Calculated properties

| crystal | theory | remark | result | expt. |
|---|---|---|---|---|
| R-3m Cs2O(0001) on P-3m1 ThCu2P2(0001) | r2SCAN+rVV10 | - | work of separation 0.59 J/m²; shortest distance across 3.82 Å; interface dipole -2.42 eV | - |
| titanium dioxide (100) (P4$_2$/mnm)/magnesium oxide (100) interface | r2SCAN+rVV10 | - | work of separation 0.91 J/m²; shortest distance across 2.00 Å; interface dipole 2.37 eV | - |
| holmium oxide (100)/Zn$_3$Mo$_2$O$_9$(001) interface | r2SCAN+rVV10 | - | work of separation 1.37 J/m²; shortest distance across 1.94 Å; interface dipole 0.31 eV | - |
| InGaAs$_2$(112) [zincblende (110)]/lanthanum yttrium oxide (001) interface, fit 4 | r2SCAN+rVV10 | - | work of separation 1.40 J/m²; shortest distance across 1.90 Å | - |
| hexagonal cadmium sulfide (10$\bar{1}$0)/lutetium phosphate (100) interface | r2SCAN+rVV10 | - | work of separation 0.342 J/m²; shortest distance across 2.39 Å; interface dipole 0.688 eV | - |
| magnesium oxide (001) (rock salt structure)–gold(001) interface | r2SCAN+rVV10 | this method failed a lab check: a work of adhesion's change between two substrates | work of separation 0.79 J/m²; work of adhesion (at most twice the metal's surface energy) 0.79 J/m²; contact angle 116 degrees | Au on MgO: work of adhesion = 0.67 J/m² ((100) face, solid metal particles, ultrahigh vacuum, HRTEM particle shape) |
| indium oxide (110) (bixbyite structure)–rhodium(001) interface | r2SCAN+rVV10 | this method failed a lab check: a work of adhesion's change between two substrates | work of separation 2.16 J/m²; work of adhesion (at most twice the metal's surface energy) 2.16 J/m²; contact angle 107 degrees | - |
| tantalum digermanide (0001)/Pt$_3$Si(11$\bar{1}$) interface | r2SCAN+rVV10 | - | work of separation 3.15 J/m²; shortest distance across 2.42 Å; contact potential -0.92 eV | - |
| R-3m KTbS2(10-14) on I-42d SiO2(100) | r2SCAN+rVV10 | - | work of separation 0.482 J/m²; shortest distance across 2.13 Å; interface dipole -1.72 eV | - |
| potassium phosphide (10$\bar{1}$0)/tin dioxide (101) interface, fit 2 | r2SCAN+rVV10 | - | work of separation 1.16 J/m²; shortest distance across 2.52 Å; interface dipole -3.43 eV | - |
| rhombohedral germanium telluride (11$\bar{2}$0)/hafnium silicate (100) interface | r2SCAN+rVV10 | - | work of separation 0.70 J/m²; shortest distance across 2.05 Å; interface dipole 0.13 eV | - |
| magnesium dititanate (110)/yttrium scandate (110) interface | r2SCAN+rVV10 | - | work of separation 1.62 J/m²; shortest distance across 1.78 Å; interface dipole 1.47 eV | - |
| yttrium niobate (010)/4H silicon carbide (11$\bar{2}$0) interface | r2SCAN+rVV10 | - | work of separation 2.96 J/m²; shortest distance across 1.68 Å; interface dipole -0.928 eV | - |
| hafnium silicate (101) (zircon structure)–copper(001) interface | r2SCAN+rVV10 | this method failed a lab check: a work of adhesion's change between two substrates | work of separation 1.19 J/m²; work of adhesion (at most twice the metal's surface energy) 1.19 J/m²; contact angle 114 degrees | - |
| nickel monosilicide (011)/arsenic(0001) interface | r2SCAN+rVV10 | - | work of separation 1.05 J/m²; shortest distance across 2.28 Å; contact potential 0.34 eV | - |
| Fm-3m RbBr(100) on Fd-3m Gd2Ti2O7(100) | r2SCAN+rVV10 | - | work of separation 0.661 J/m²; shortest distance across 2.61 Å; interface dipole -1.04 eV | - |
| Ti$_2$AlC(0001)/NaMgAs(001) interface | r2SCAN+rVV10 | this method failed a lab check: work of separation | work of separation 0.601 J/m² | - |
| ScPt$_3$(110)/sodium oxide (110) interface | r2SCAN+rVV10 | this method failed a lab check: work of separation | work of separation 2.55 J/m² | - |
| Fdd2 Au2O3(100) on Fm-3m CaF2(111) | r2SCAN+rVV10 | - | work of separation 0.46 J/m²; shortest distance across 2.05 Å; interface dipole 0.79 eV | - |
| SrMg$_2$N$_2$(0001)/indium antimonide (111)A interface | r2SCAN+rVV10 | - | work of separation 0.81 J/m²; shortest distance across 2.32 Å; interface dipole -1.19 eV | - |
| β-W(100)/magnesium dititanate (110) interface | r2SCAN+rVV10 | this method failed a lab check: work of separation | work of separation 2.11 J/m² | - |
| Pm-3m LiTl(110) on Fm-3m VN(100) | r2SCAN+rVV10 | - | work of separation 1.13 J/m²; shortest distance across 2.04 Å; contact potential -0.120 eV | - |
| P4/mmm Sr2Nb5O9(001) on Imma Zn2SnO4(010) [spinel (110)] | r2SCAN+rVV10 | this method failed a lab check: work of separation | work of separation 2.34 J/m² | - |
| Bi$_2$Te$_2$Se(0001)/Ag$_2$BaS$_2$(0001) interface | r2SCAN+rVV10 | - | work of separation 0.517 J/m²; shortest distance across 2.85 Å; interface dipole -0.472 eV | - |
| Cu$_2$CdSiTe$_4$(001)/hexagonal molybdenum ditelluride (0001) interface | r2SCAN+rVV10 | - | work of separation 0.329 J/m²; shortest distance across 2.63 Å; interface dipole 0.360 eV | - |
| tetragonal zirconia(101)/gallium(II) sulfide (0001) interface | r2SCAN+rVV10 | - | work of separation 0.464 J/m²; shortest distance across 3.06 Å; interface dipole 0.694 eV | - |
| nickel germanide (001)/Ca$_4$As$_2$O(101) interface | r2SCAN+rVV10 | this method failed a lab check: work of separation | work of separation 1.33 J/m² | - |
| VSi-ended trivanadium silicide (001) (A15 structure)–molybdenum(110) interface | r2SCAN+rVV10 | - | work of separation 5.18 J/m²; work of adhesion (at most twice the metal's surface energy) 5.18 J/m²; contact angle 58 degrees; spacing 2.12 Å | - |
| P63/mcm Ti5Si3(10-11) on Cmcm Nb2B3(010) | r2SCAN+rVV10 | - | work of separation 4.41 J/m²; shortest distance across 2.43 Å; contact potential -0.60 eV | - |
| beryllium telluride (110)/ruthenium diarsenide (010) interface | r2SCAN+rVV10 | - | work of separation 1.33 J/m²; shortest distance across 2.24 Å; interface dipole -0.00336 eV | - |
| Pm-3m TiTc(100) on Pm-3m LaSn3(100) | r2SCAN+rVV10 | - | work of separation 3.74 J/m²; shortest distance across 2.68 Å; contact potential -0.10 eV | - |
| copper gallium sulfide (110)/Si$_3$Ge(112) [diamond structure (110)] interface | r2SCAN+rVV10 | - | work of separation 2.02 J/m²; shortest distance across 2.23 Å | - |